First-principles data

Na$_3$BiO$_4$ (space group P2/c, No. 13) | a photovoltaic cell's simulation (drift-diffusion, with HSE06's gap and AMSET on r2SCAN's bands) | cell efficiency in sunlight 3.45 % | fill factor in sunlight 71 % | short-circuit current per watt in sunlight 28 mA/W | open-circuit voltage in sunlight 1.73 V